Calculated properties

BaMg6In2 [P4/mmm] was studied in DFT-r2SCAN, where its wavelength of the reflectance dip equals 480 nm and its R at the reflectance dip equals 66 %. Within vdW-DF-cx, In2GaP2Sb [P3m1] is found to have a V/N of 27 A^3/atom.